formula & space group & theory & result \\
\hline
Cu1 Pt2 Zn1 & No. 139 & r2SCAN+rVV10 & conventional cell volume 217.8 Å³; number of formula units Z 4 \\
ilmenite-type CdTiO$_3$ & - & DFT (PBEsol) & unit cell volume (hexagonal axes) 353.3 Å³; number of atoms in the cell 30 \\
Cu2 K2 S1 Se1 & No. 187 & r2SCAN+rVV10 & conventional cell volume 134.0 Å³; number of formula units Z 1; volume per atom 22.34 Å³ \\
Co2 Mo3 Ni1 Si3 & No. 156 & r2SCAN+rVV10 & volume of the unit cell (Z = 1) 126.3 Å³; volume per atom 14.04 Å³ \\